Computed values

Calculations on Ni$_2$InCrO$_5$ [No. 63] with PBE+U yield a unit-cell volume (36 atoms) of 448.2 Å³.

With DFT-PBEsol, we obtain for Ti$_2$SnN [No. 166] a cell volume V (hexagonal axes, Z = 3) of 172.1 Å³ and a volume per atom of 14.34 Å³.

With DFT-HSE06, we obtain for AgTlMnTe$_2$ [No. 22] a conventional cell volume (20 atoms) of 595.7 Å³ and a volume per atom of 29.78 Å³.

Calculations on CsLi$_2$AuS$_2$ [No. 12] with PET-OMat-S (machine-learned potential) yield a unit cell volume of 390.8 Å³ and a number of formula units Z of 2.

With DFT-HSE06, we obtain for KClF$_2$ [No. 166] a volume of the conventional unit cell (hexagonal axes) of 222.8 Å³ and a number of atoms in the cell of 12.

Calculations on AlSiSe3 [P-31m] with r²SCAN+D4 yield a conventional cell volume (10 atoms) of 229.2 Å³.

With DFT-PBEsol, we obtain for AuCuZn2 [Pmmn] a cell volume of 110.9 Å³ and a number of atoms in the cell of 8.

Calculations on HfTa$_3$Si$_2$Ge$_2$ [No. 6] with DFT-PBEsol yield a volume of the conventional unit cell (8 atoms) of 129.0 Å³ and a volume per atom of 16.12 Å³.

Calculations on Ni$_4$AgGa [No. 65] with DFT-HSE06 yield a cell volume of 144.9 Å³, a number of atoms in the cell of 12 and a volume per atom of 12.08 Å³.

Calculations on Hf$_3$ZrB$_4$ [No. 6] with DFT-r2SCAN yield a unit cell volume of 104.6 Å³ and a number of formula units Z of 1.

With OFR2, we obtain for Ag$_3$Cd [No. 221] a conventional cell volume (4 atoms) of 69.90 Å³.

Calculations on Cd₄TeSeS₂ [No. 121] with r²SCAN+rVV10 yield a unit cell volume of 449.0 Å³, a number of atoms in the cell of 16 and a volume per atom of 28.06 Å³.